Calculated properties

monoclinic K2 S4 Zn1 Zr1 in P2/m was studied in WC, where its volume of the unit cell equals 177.3 Å³ and its number of formula units Z equals 1.
Li3VNi3O8 in R-3m was studied in DFT-PBE, where its unit cell volume (hexagonal axes) equals 422.4 Å³ and its number of formula units Z equals 3.
Within DFT (r2SCAN), monoclinic Ag1 Au1 Co1 Cu1 Sn4 in Cm is found to have a unit-cell volume (Z = 2) of 321.4 Å³ and a volume per atom of 20.09 Å³.
rhombohedral Ga1 La2 Ni1 in R3m was studied in DFT-PBEsol, where its cell volume V (hexagonal axes, Z = 3) equals 273.3 Å³ and its volume per atom equals 22.78 Å³.
monoclinic Bi1 Sb3 Sc5 Te1 in Cm was studied in DFT-PBEsol, where its conventional cell volume (Z = 2) equals 494.2 Å³.
orthorhombic erbium monosilicide in Cmcm was studied in optB86b-vdW, where its cell volume (8 atoms) equals 165.4 Å³.
rhombohedral Br1 Hg2 P1 in R3m was studied in DFT-PBE, where its unit cell volume (hexagonal axes) equals 380.5 Å³ and its number of atoms in the cell equals 12.
Within DFT-PBEsol, B1 zirconium(IV) carbide is found to have a cell volume of 101.8 Å³, a number of atoms in the cell of 8 and a volume per atom of 12.72 Å³.
Within DFT (r2SCAN), monoclinic Ga2 In1 N1 Sb2 in Cm is found to have a cell volume of 281.8 Å³, a number of atoms in the cell of 12 and a volume per atom of 23.48 Å³.
Within r²SCAN+D3(BJ), monoclinic Bi4 Mg1 O8 Sr1 in Cm is found to have a volume of the conventional unit cell of 469.6 Å³ and a number of formula units Z of 2.
Within Stillinger-Weber (force field), trigonal S2 Se3 Te1 Zn6 in P3m1 is found to have a cell volume V (Z = 1) of 275.9 Å³.
orthorhombic N6 Nb4 Ti1 V1 in Pmm2 was studied in PET-OMAD-S (machine-learned potential), where its cell volume V equals 120.5 Å³ and its number of atoms in the cell equals 12.